DFT results

| crystal | symmetry | system | functional | remark | result |
|---|---|---|---|---|---|
| LaNiCuGa5 | Imm2 | - | DFT (r2SCAN) | - | Cu 3d orbital occupancy per atom 9.6; centroid of the occupied Cu 3d PDOS (EF = 0) -4.03 eV; Ga 4s orbital occupancy per atom 1.1; centroid of the occupied Ga 4s PDOS (EF = 0) -6.70 eV; Ga 4p orbital occupancy per atom 2.1; centroid of the occupied Ga 4p PDOS (EF = 0) -3.82 eV |
| Sm2CoScO6 | P21/c | oxygen self-interstitial, in the growth that favours it most | r²SCAN with HSE06 band edges | further charges may be stable | energy of defect formation with the Fermi level at the gap centre 2.75 eV |
| La2PtCu3 | Fmmm | - | DFT (r2SCAN) | - | enthalpy of formation -0.5 eV atom⁻¹ |
| α-GeTe | - | - | r²SCAN+D4 | - | calculated direct gap Eg^dir 0.87 eV |
| RuOF | P42/m | - | DFT (r2SCAN) | - | electron effective mass 8.80 m0 |
| Ti2Ni9Si | P4/mmm | - | DFT (r2SCAN) | - | elastic tensor component C11 325 GPa; elastic tensor component C12 165 GPa; elastic tensor component C13 174 GPa; elastic tensor component C33 319 GPa; elastic tensor component C44 147 GPa; elastic tensor component C66 138 GPa |
| hexagonal InN(10-10) covered by cubic SrTiO3(100) | - | - | r²SCAN+rVV10 with HSE06 band edges | - | band offset VBM(SrTiO3) − VBM(InN) -0.76 eV; band offset CBM(SrTiO3) − CBM(InN) 1.89 eV |
| Li6Po2Se | I4/mmm | - | r²SCAN shifted to the HSE06 gap + SOC | - | index of refraction at 589 nm for light polarized perpendicular to the c-axis 2.46; index of refraction for c-polarized light (589 nm) 2.49 |
| BaSrCuGe3 | Fmmm | - | DFT (r2SCAN) | - | Ge 4p orbital occupancy per atom 3.4; centroid of the occupied Ge 4p PDOS (EF = 0) -2.45 eV |
| RhSbS3 | Pnma | - | DFT (r2SCAN) | - | volumetric mass density 5.31 g/cm³; energy above the convex hull of competing phases 10 meV/atom; E_coh per atom 3.83 eV atom⁻¹ |
| amorphous Ba0.7B0.3O1.15/4H-SiC | - | - | r²SCAN with hybrid band edges | a learned potential made the glass; this method failed a lab check: barrier for electrons | band offset CBM(Ba0.7B0.3O1.15) − CBM(4H-SiC) 0.026 eV |
| (0 0 1)-oriented HfTa2Si6 surface | C222 | - | DFT (r2SCAN) | - | specific surface energy 2.3 J m-2 |
| C7H6N4Zn | C2/c | - | r²SCAN+rVV10 | - | shear modulus 5.4 GPa; Young's modulus 14.8 GPa; Poisson coefficient 0.37; volumetric mass density 1.67 g/cm³; bulk modulus of elasticity 15.2 GPa; A^U 2.8 |
| IrSbS4 | C2/m | - | r²SCAN+rVV10 | - | 1D u_rms(Ir) at 298 K 0.068 Å; 1D u_rms(Sb) at 298 K 0.081 Å; 1D u_rms(S) at 298 K 0.082 Å |
| α-quartz SiO2 | - | lithium at an interstitial site next to substitutional sulfur on the oxygen site | DFT (r2SCAN) | the host may rearrange around S_O–Li_i(-1); the host may rearrange around Li_i(-1) | association energy for (S_{O}–Li_{i}) (q = -1) formed from S_{O} (q = 0) + Li_{i} (q = -1) (energy cost of separating the pair) 0.71 eV |
| Rb2SrF4 | Pbca | - | DFT (r2SCAN) | - | minimum Sr–F interatomic distance 2.39 Å; minimum Rb–F interatomic distance 2.70 Å |